Compound	Theory	Remark	Result
P63mc InN(10-10) on C2/c BiO2(100)	r2SCAN+rVV10	-	work of separation 1.15 J/m²; shortest distance across 2.12 Å; interface dipole 0.133 eV
Ag(111)–rock salt-type LiF(110) interface	r2SCAN+rVV10	this method failed a lab check: a work of adhesion's change between two substrates	work of separation 0.47 J/m²; work of adhesion (at most twice the metal's surface energy) 0.47 J/m²; contact angle 128 degrees
orthorhombic SrCaSn(100)/rhombohedral Sr₃P₂O₈(0001) stack	r2SCAN+rVV10	-	work of separation 1.04 J/m²; shortest distance across 2.55 Å; interface dipole 1.93 eV
tetragonal SnO(001)/trigonal MgBr₂(0001) stack	r2SCAN+rVV10	-	work of separation 0.165 J/m²; shortest distance across 3.90 Å; interface dipole 0.112 eV